BaUO4 (Pbcm) by r²SCAN -> number of electrons in occupied 5p states per Ba atom 5.9, VBM-referenced center of mass of the occupied Ba 5p partial DOS -10.43 eV, number of electrons in occupied 6d states per U atom 1.7, VBM-referenced center of mass of the occupied U 6d partial DOS -3.03 eV, number of electrons in occupied 5f states per U atom 2.5, VBM-referenced center of mass of the occupied U 5f partial DOS -1.70 eV
Y2Cu3InGa4 (P-4m2, no. 115) by r²SCAN -> number of electrons in occupied 4d states per Y atom 2.1, EF-referenced center of mass of the occupied Y 4d partial DOS -2.30 eV, number of electrons in occupied 3d states per Cu atom 9.7, EF-referenced center of mass of the occupied Cu 3d partial DOS -3.45 eV, number of electrons in occupied 5s states per In atom 0.9, EF-referenced center of mass of the occupied In 5s partial DOS -6.75 eV
Sr3La2PuTe6 (C2/m, no. 12) by r²SCAN+rVV10 -> number of electrons in occupied 5s states per Te atom 1.7, EF-referenced center of mass of the occupied Te 5s partial DOS -12.11 eV, number of electrons in occupied 5p states per Te atom 4.8, EF-referenced center of mass of the occupied Te 5p partial DOS -3.75 eV
Zn4Ni5Te3O18 (C2/c, no. 15) by r²SCAN+U -> number of electrons in occupied 3d states per Zn atom 9.9, VBM-referenced center of mass of the occupied Zn 3d partial DOS -4.84 eV, number of electrons in occupied 3d states per Ni atom 8.2, VBM-referenced center of mass of the occupied Ni 3d partial DOS -2.59 eV, number of electrons in occupied 5s states per Te atom 0.7, VBM-referenced center of mass of the occupied Te 5s partial DOS -10.17 eV
In2(O2)F6 (Fmmm, no. 69) by r²SCAN+rVV10 -> number of electrons in occupied 2p states per F atom 5.5, VBM-referenced center of mass of the occupied F 2p partial DOS -3.80 eV
BaLa2Co3O9 (Cm, no. 8) by r²SCAN+U -> number of electrons in occupied 5p states per Ba atom 5.9, EF-referenced center of mass of the occupied Ba 5p partial DOS -10.69 eV, number of electrons in occupied 5d states per La atom 1.1, EF-referenced center of mass of the occupied La 5d partial DOS -3.39 eV, number of electrons in occupied 4f states per La atom 0.2, EF-referenced center of mass of the occupied La 4f partial DOS -2.45 eV
Ca2NiAtO6 (P21/c, no. 14) by r²SCAN+U -> number of electrons in occupied 3d states per Ni atom 8.2, EF-referenced center of mass of the occupied Ni 3d partial DOS -3.04 eV, number of electrons in occupied 6p states per At atom 1.8, EF-referenced center of mass of the occupied At 6p partial DOS -6.25 eV, number of electrons in occupied 2p states per O atom 5.1, EF-referenced center of mass of the occupied O 2p partial DOS -2.76 eV
La6CP2Se3 (C2/m, no. 12) by r²SCAN+rVV10 -> number of electrons in occupied 5d states per La atom 1.9, number of electrons in occupied 4f states per La atom 0.2, EF-referenced center of mass of the occupied La 4f partial DOS -2.28 eV, number of electrons in occupied 2p states per C atom 3.2, EF-referenced center of mass of the occupied C 2p partial DOS -1.33 eV, number of electrons in occupied 3p states per P atom 3.8